| compound | space group | theory | remark | maximum zone-center phonon frequency (no LO-TO splitting) [cm^-1] |
|---|---|---|---|---|
| Ti2PdAg | Fm-3m | HSE06 | without LO-TO splitting | 215 |
| Ca<sub>2</sub>MoO<sub>6</sub>Zr | P2<sub>1</sub>/c | r2SCAN+U | without LO-TO splitting | 777 |
| O<sub>10</sub>Ru<sub>3</sub>Sr<sub>2</sub> | P-1 | r2SCAN | has imaginary modes; without LO-TO splitting | 816 |
| BeCd4Se2Te3 | Cm | r2SCAN | without LO-TO splitting | 468 |